{"formula": "KPa2O5F", "sg": "P4/mmm", "xc": "r2SCAN shifted to the HSE06 gap+SOC", "refractive index at 589 nm (E ⊥ c)": 1.91, "index of refraction along c at a wavelength of 589 nm": 1.77}
{"formula": "AgTe2F9", "sg": "P-1", "xc": "r2SCAN shifted to the HSE06 gap", "refractive index at 589 nm in a direction 23° from the a axis": 1.63, "refractive index at 35° from [001] at a wavelength of 589 nm": 1.65, "refractive index for 589 nm light polarised at an angle of 45° to the b-axis": 1.70}
{"formula": "CeCaN₂", "sg": "No. 166", "xc": "r2SCAN shifted to the HSE06 gap", "refractive index at 589 nm (E ⊥ c)": 3.27, "index of refraction along c at a wavelength of 589 nm": 2.87}
{"formula": "C₂₀H₃₀Li₂N₂O₁₂", "sg": "No. 2", "xc": "r2SCAN+rVV10 shifted to the HSE06 gap", "refractive index for 589 nm light polarised at an angle of 45° to the b-axis": 1.65, "refractive index for 589 nm light polarised at an angle of 47° to the b-axis": 1.71, "refractive index at 589 nm in a direction 38° from the a axis": 1.90}
{"formula": "Tl₃B₃S₁₀", "sg": "No. 2", "xc": "r2SCAN shifted to the HSE06 gap", "refractive index at 50° from [001] at a wavelength of 589 nm": 2.49, "refractive index at 589 nm in a direction 21° from the a axis": 2.51, "refractive index at 40° from [001] at a wavelength of 589 nm": 2.73}
{"formula": "C₁₂H₁₃CdNO₆S₂", "sg": "No. 4", "xc": "r2SCAN+rVV10 shifted to the HSE06 gap", "refractive index at 8° from [001] at a wavelength of 589 nm": 1.67, "refractive index n along [010] at λ = 589 nm": 1.76, "n(589 nm) nearly ⊥ bc": 1.82}
{"formula": "CaAgCsBr₄", "sg": "No. 11", "xc": "r2SCAN+rVV10 shifted to the HSE06 gap", "refractive index n along [010] at λ = 589 nm": 1.82, "refractive index at 37° from [001] at a wavelength of 589 nm": 1.85, "refractive index at 589 nm in a direction 43° from the a axis": 1.87}
{"formula": "PuY₃Rb₄Se₈", "sg": "No. 166", "xc": "r2SCAN+rVV10 shifted to the HSE06 gap", "refractive index at 589 nm (E ⊥ c)": 2.36, "index of refraction along c at a wavelength of 589 nm": 2.19}
{"formula": "Ir₂EuP₂", "sg": "No. 154", "xc": "r2SCAN shifted to the HSE06 gap", "refractive index at 589 nm (E ⊥ c)": 4.34, "index of refraction along c at a wavelength of 589 nm": 3.87}
{"formula": "Sr₃Si₄P₆", "sg": "No. 11", "xc": "r2SCAN shifted to the HSE06 gap", "refractive index n for 589 nm light polarised normal to (001)": 3.19, "refractive index n along [010] at λ = 589 nm": 3.27, "refractive index along the a axis at 589 nm": 3.42}
{"formula": "(NH4)2FeCl5·H2O", "sg": "Pnma", "expt.": "refractive index 1.78 (at 589 nm, single value)", "xc": "r2SCAN+U+rVV10 shifted to the HSE06 gap", "refractive index along the a axis at 589 nm": 1.84, "refractive index n along [010] at λ = 589 nm": 1.86, "index of refraction along c at a wavelength of 589 nm": 1.86}
{"formula": "PaPr₂Cs₂S₆", "sg": "No. 12", "xc": "r2SCAN+rVV10 shifted to the HSE06 gap", "refractive index at 27° from [001] at a wavelength of 589 nm": 2.03, "refractive index at 589 nm in a direction 10° from the a axis": 2.29, "refractive index n along [010] at λ = 589 nm": 2.54}
{"formula": "BiMgS2Br", "sg": "C2/m", "xc": "r2SCAN shifted to the HSE06 gap+SOC", "refractive index at 37° from [001] at a wavelength of 589 nm": 2.67, "refractive index at 589 nm in a direction 39° from the a axis": 3.03, "refractive index n along [010] at λ = 589 nm": 3.12}
{"formula": "K2Ba2O3", "sg": "C2/m", "xc": "r2SCAN+rVV10 shifted to the HSE06 gap", "refractive index n along [010] at λ = 589 nm": 1.83, "refractive index at 589 nm in a direction 35° from the a axis": 1.84, "refractive index at 51° from [001] at a wavelength of 589 nm": 2.05}
{"formula": "NpAuRbSe₃", "sg": "No. 63", "xc": "r2SCAN+rVV10 shifted to the HSE06 gap", "refractive index along the a axis at 589 nm": 2.74, "refractive index n along [010] at λ = 589 nm": 2.57, "index of refraction along c at a wavelength of 589 nm": 3.42}
{"formula": "C₆H₂O₂Cl₄·3H₂O", "sg": "No. 2", "xc": "r2SCAN+rVV10 shifted to the HSE06 gap", "refractive index along the a axis at 589 nm": 1.56, "refractive index (589 nm, nearly ⊥ ab plane)": 1.92, "refractive index for 589 nm light polarised at an angle of 5° to the b-axis": 1.95}